First-principles data

## Ca2SiS4 in Pnma
r2SCAN meta-GGA results
total spin moment per formula unit: 0.00 μB

## CuAgK2O4 in Cmmm, No. 65
r2SCAN+rVV10 results
total spin moment per formula unit: 0.00 μB

## zinc blende gallium antimonide in F-43m, No. 216
HSE06+D3 results
total spin moment per formula unit: 0.00 μB

## EuNpN3 in Imma
r2SCAN meta-GGA results
total spin moment per formula unit: 7.06 μB